crystal & theory & remark & clamped-ion interfacial 1/C [m²/F] & frozen-ion interfacial contribution to the equivalent oxide thickness [Å] \\
\hline
CoSi₂ (110) (Fm3̄m) with a MgF₂ (110) (P4₂/mnm) overlayer & r2SCAN+rVV10 & an idealized interface; this method failed its lab check & 2.5 & 0.9 \\